- LiO$_{8}$ (C2, no. 5), (001) biaxial strain, ε = -0.8%: r²SCAN average volume per atom 10.0 A^3/atom
- AuInSb (P3m1): r2SCAN+rVV10 ε$_{2}$ at 0.5 eV excluding the intraband (Drude) term 50, ε$_{2}$ at 0.75 eV excluding the intraband (Drude) term 43, ε$_{2}$ at 1 eV excluding the intraband (Drude) term 38, ε$_{2}$ at 1.25 eV excluding the intraband (Drude) term 39, ε$_{2}$ at 1.5 eV excluding the intraband (Drude) term 37, ε$_{2}$ at 2 eV excluding the intraband (Drude) term 24
- Li2NiO3 (C2/m), at 300 K: r2SCAN+U median heat-carrier MFP 25 nm, median v$_{g}$ (heat carriers) 4.7 km s⁻¹, median lifetime of the phonons responsible for heat conduction 4.9 ps
- Zn$_{8}$Au$_{2}$Hf (Immm, no. 71): r²SCAN unscreened free-electron (Drude) plasma energy 4.26 eV, minimum unscreened plasma energy over polarizations 3.28 eV, lowest plasmon excitation energy 12.44 eV, LSPR quality factor −ε′/ε″ (λ = 633 nm) 0.16, solar absorptivity of the opaque material 34 %, luminous transmittance T$_{lum}$ for a 10 nm thin film 15 %
- CoIrRuNb (Pmmm, no. 47), pressurized to 6 GPa: PET-OMat-S (machine-learned potential) average volume per atom 13.8 A^3/atom
- Zr5MnFe4 (P4/mmm): r²SCAN total magnetic moment per atom 0.00 μB per atom
- Au$_{7}$Si (Fm$\bar{3}$m, no. 225): HSE average volume per atom 17.3 A^3/atom
- FeMg$_{3}$Y$_{4}$ (P4/mmm, no. 123): r²SCAN hull distance 70 meV per atom, cohesive energy 3.30 eV per atom, crystal density 3.85 g/cm³
- Zr2SSe2Te (Cm): rVV10 lowest ω$_{opt}$(Γ) (< 0 if imaginary) 60.31 1/cm
- MgPd2Zn2 (P4/mbm): r²SCAN mean net atomic charge of Mg from Bader analysis 1.56 e, mean net atomic charge of Pd from Bader analysis -0.96 e, mean net atomic charge of Zn from Bader analysis 0.18 e
- Im-3m Nb(110) on Fm-3m CeO2(110): r2SCAN+rVV10 (remark: this method failed a lab check: work of separation) work of interfacial separation 2.53 J/m2
- HgBaNaAs (F$\bar{4}$3m, no. 216): HSE theoretical band gap 1.15 eV